When a sheet of 3R-MoS2 (R3m) (4 layers) is calculated with PBE+D3(BJ) (remark: doubtful), the surface electron affinity χ is 4.2 eV. When MoS2 (P63/mmc) is measured, the surface electron affinity is 4 eV.

We ran GGA-PBEsol on the (010) ordered In₀.₇₅Ga₀.₂₅N surface (Cm) (8.6 Å film) and found that its surface electron affinity χ is 4.9 eV.

We ran rVV10 on a sheet of SnBiSbTe4 (two layers, parallel, Te over Bi) (remark: doubtful) and found that its electron affinity χ is 4.6 eV.

We ran PBEsol+D3 on a sheet of TlGaSSe (P3m1) (1 layer) (remark: doubtful) and found that its surface electron affinity χ is 4.7 eV.